First-principles data

Compound & Symmetry & Method & E_inv (G0W0, negative for inverted bands) [eV] & G₀W₀ margin of the topological class [eV] \\
\hline
tetragonal AgHg2AlTe4 & #121 & G₀W₀@HSE06 with spin-orbit coupling & 0.94 & 0.94 \\